Simulation summary

r2SCAN+SOC gives Sr3Al2As4 (C2/c) a undoped conductivity over relaxation time (900 K) of 0.00057 ×10¹⁸ per Ω m s.
r2SCAN+U gives NaPb2Zn2V3O12 (I41/acd) a volume of 13 Å³ per atom.
r2SCAN+rVV10 shifted to the HSE06 gap gives CdH2SBr2 (Cmc21) a refractive index at 589 nm (along a) of 2.00, a refractive index at 589 nm (along b) of 1.94 and a refractive index at 589 nm (along c) of 2.03.
r2SCAN+U predicts that Fe2AlO2(BO3) (Pbam) has an energy above hull of 1 meV/atom and a density of 4.48 g/cm³.
HSE06+SOC gives conduction electrons in Ba2Cu2O3 (C2/m) a Seebeck coefficient at 900 K (doping 1e+18 per cm³) of -796 μV/K, a Seebeck coefficient at 900 K (doping 1e+19 per cm³) of -598 μV/K, a Seebeck coefficient at 900 K (doping 1e+20 per cm³) of -400 μV/K and a Seebeck coefficient at 900 K (doping 1e+21 per cm³) of -205 μV/K.
r2SCAN predicts that Ge2Ta2O9 (R-3c) has a formation energy of -2.5 eV per atom.
r2SCAN+rVV10 gives ZrW2O7 (P63mc) a magnetic moment of 0.0 μB per atom.
r2SCAN, harmonic predicts that K2NiF4-type dicalcium silicate has a lowest optical phonon at Γ (negative if imaginary) by r2SCAN of 202 cm⁻¹, a highest phonon at Γ without the LO shift by r2SCAN of 742 cm⁻¹, a lowest phonon among the waves that double the cell (negative if imaginary) by r2SCAN of 115 cm⁻¹, a most imaginary phonon (negative, or 0 if there is none) by r2SCAN of 0 cm⁻¹, a top of the phonon spectrum by r2SCAN of 879 cm⁻¹ and a mean phonon frequency by r2SCAN of 404 cm⁻¹.
r2SCAN predicts that La3CO2 (P-3m1) has a plasma frequency of 3.66 eV, a rms Fermi velocity of 6.42 ×10⁵ m/s, a resistivity times mean free path of 23.8 ×10⁻¹⁶ Ω m², a lowest plasma frequency of 3.00 eV, a highest plasma frequency of 3.94 eV and a resistivity times mean free path along best axis of 20.4 ×10⁻¹⁶ Ω m².
r2SCAN gives CaCuV2O7 (P2/c) an energy above hull of 3 meV/atom, a cohesive energy of 5.65 eV/atom and a density of 3.49 g/cm³.
r2SCAN+SOC predicts that conduction electrons in Al2GeO5 (Cmcm) has a Seebeck coefficient at 600 K (doping 1e+18 per cm³) of -485 μV/K, a Seebeck coefficient at 600 K (doping 1e+19 per cm³) of -290 μV/K and a Seebeck coefficient at 600 K (doping 1e+20 per cm³) of -119 μV/K.
r2SCAN predicts that La4Cu (I4/m) has an absorption of a small sphere in water (400 to 700 nm) of 18 μm²/μm³ and an absorption of a small sphere in water (700 to 1350 nm) of 4.0 μm²/μm³.